Formula; Symmetry; Theory; Interband imaginary permittivity ε″ at 3 eV; Interband imaginary permittivity ε″ at 5 eV
ScLa₃Sb₅; #193; r2SCAN+rVV10; 15; 10